DFT results

orthorhombic AgYSrSSe2 [Cmcm, #63]; r2SCAN; formation energy from the elements: -1.81 eV atom⁻¹
orthorhombic NbTaO5 [Pnma, #62], copper interstitial defect; the study of a defect (r2SCAN, against HSE06's band edges); mid-gap defect formation energy in the most favourable chemical-potential limit: -0.69 eV; interstitial E_f at EF = Eg/2 (elemental chemical potential): -0.69 eV
rhombohedral BiTm6O12 [R-3, #148]; r2SCAN (remark: 4f levels left out); total magnetization excluding 4f moments: 1 μB per formula unit; μ₀M (excl. 4f moments): 0.046 T; P(EF) in % without 4f magnetic moments: -100
AgAlSiO4 [I-4]; r2SCAN; vibrational Helmholtz free energy at 50 K: 84 meV/atom; vibrational Helmholtz free energy at 100 K: 82 meV/atom; vibrational Helmholtz free energy at 200 K: 72 meV/atom; vibrational Helmholtz free energy at 298 K: 55 meV/atom; vibrational Helmholtz free energy at 600 K: -28 meV/atom; vibrational Helmholtz free energy at 1000 K: -191 meV/atom